Computed values

Within r²SCAN, Ir2 Pt4 Rh3 (space group C2/m, monoclinic) is found to have a worst-axis ρ$_{0λ}$ of 6.45 ×10⁻¹⁶ Ω m².

Within optB86b-vdW, chalcopyrite cadmium silicon diphosphide is found to have a unit-cell parameter a of 5.689 Å and a cell length c of 10.527 Å. Measurements on it find a = 5.679, c = 10.431 Å (chalcopyrite, 298 K).